Simulation summary

SCAN gives AlBN2 [P-4m2] a unit cell volume of 63.87 Å³ and a number of formula units Z of 2.